{"formula": "glaserite-type K3NaCr2O8", "xc": "PET-OMat-S (machine-learned potential)", "cell volume [Å³]": 233.8, "number of formula units Z": 1, "volume per atom [Å³]": 16.70}
{"formula": "rhombohedral BiAlO3", "sg": "R3c", "xc": "PET-OMAD-S (machine-learned potential)", "cell volume (hexagonal axes, 30 atoms) [Å³]": 330.5}
{"formula": "vacancy-ordered double perovskite Cs2RuBr6", "xc": "OFR2", "cell volume (Z = 4) [Å³]": 1164}
{"formula": "SrEuCa12", "sg": "R-3, #148", "xc": "MACE-MPA-0 (machine-learned potential)", "cell volume (hexagonal axes) [Å³]": 1800, "number of atoms in the cell": 42}
{"formula": "Na3AlF6", "sg": "P21/c", "xc": "r2SCAN+rVV10", "cell volume [Å³]": 226.8, "number of formula units Z": 2}
{"formula": "Ca2PbBr6", "sg": "P-31m, #162", "xc": "DFT (r2SCAN)", "cell volume [Å³]": 307.6, "number of formula units Z": 1}
{"formula": "dipotassium diselenide", "sg": "P63/mmc, #194", "xc": "PET-OMat-S (machine-learned potential)", "cell volume [Å³]": 282.7, "number of atoms in the cell": 8}
{"formula": "Hf4CN3", "sg": "R-3m, #166", "xc": "r2SCAN-L", "cell volume (hexagonal axes) [Å³]": 286.1, "number of formula units Z": 3}